Calculated properties

With r²SCAN+rVV10, we obtain for a film of Sb(0001) on N-terminated ε-TaN-type TaN(11−21) a work of separation of 0.770 J/m², a Wad (capped at 2γ_metal) of 0.601 J/m², a Young's contact angle of 0 degrees and an interface spacing of 1.74 Å. With r²SCAN+rVV10, we obtain for R-3m PtCoO2(0001) on Pnma SrNbO3(010) a work of separation of 4.04 J/m², a shortest interatomic distance across the interface of 2.22 Å and a work function difference (PtCoO2 minus SrNbO3) of 3.57 eV. With r²SCAN+rVV10, we obtain for P-6m2 NbN(10-11) on Pnma Pt3Ge2(001) a work of separation of 3.31 J/m², a shortest interatomic distance across the interface of 2.13 Å and a work function difference (NbN minus Pt3Ge2) of -1.48 eV. Calculations on hexagonal YB2(10-11)/cubic InP(110) with r²SCAN+rVV10 (remark: this method failed a lab check: work of separation) yield a work of separation of 1.69 J/m². With r²SCAN+rVV10, we obtain for tetragonal BaTe3(001)/trigonal La2O2Se(01-11) a work of separation of 0.32 J/m², a shortest interatomic distance across the interface of 2.54 Å and an interface dipole barrier of 0.65 eV. With r²SCAN+rVV10, we obtain for 2L-CoTe2 (remark: this method failed a lab check: work of separation) a work of separation of 0.773 J/m². With r²SCAN+rVV10, we obtain for cubic CaO(100)/trigonal La2O3(0001) a work of separation of 0.948 J/m², a shortest interatomic distance across the interface of 2.35 Å and an interface dipole barrier of -0.722 eV. Calculations on a film of K(110) on Ti2N(111) with r²SCAN+rVV10 yield a work of separation of 0.770 J/m², a Wad (capped at 2γ_metal) of 0.265 J/m², a Young's contact angle of 0 degrees and an interface spacing of 2.91 Å.